Calculated properties

Compound & Symmetry & Case & Theory & Remark & Result \\
\hline
Ba2Au4Ga3Sn & P-4m2 & - & r2SCAN & - & mean Bader basin volume (Ba) 25.7 Å³; mean Bader basin volume (Au) 27.3 Å³; mean Bader basin volume (Ga) 17.7 Å³; mean Bader basin volume (Sn) 23.4 Å³ \\
K$_{2}$Mn(SO$_{4}$)$_{2}$·2H$_{2}$O & P$\bar{1}$ & - & SCAN & - & spin moment of Mn 4.24 μB \\
Cu$_{2}$Ge$_{2}$Sr & P4/nmm & - & r2SCAN & - & mean Bader charge (Sr) 1.37 e; mean Bader charge (Cu) -0.24 e; mean Bader charge (Ge) -0.45 e \\
wolframite-type manganese(II) molybdate & - & - & PBEsol+SOC & not the ground state & net magnetic moment 0.83 μB per atom \\
FrLaS$_{2}$ & P6$_{3}$/mmc & with the lattice vectors of FrLuS$_{2}$ & r2SCAN & without LO-TO splitting & highest zone-center phonon frequency 321 cm⁻¹ \\
K$_{2}$NbO$_{6}$Ta & Fm$\bar{3}$m & - & HSE06 & - & calculated smallest direct gap 3.126 eV \\
AuMg$_{5}$ & P4/mmm & - & PBEsol & - & lowest optical phonon at the zone centre (negative if imaginary) 75.10 cm⁻¹; resistivity from phonons at 300 K (in the basal plane) 6.354 μΩ cm; resistivity from phonons at 300 K (along c) 7.820 μΩ cm; electron-phonon coupling constant λ 0.352; electrons' mean free path at 300 K 15.13 nm \\
TiCoCu & I4mm & - & MACE-MPA-0 (machine-learned potential) & - & formation energy -0.24 eV per atom \\